Calculations on AlInMgO4 (space group P4122, #91) with DFT-r2SCAN yield an isochoric specific heat at 298 K of 0.545 J/(g K). With r2SCAN+rVV10, we obtain for BeCd3Te4 (space group I-42m, #121) an isochoric specific heat at 298 K of 0.220 J/(g K).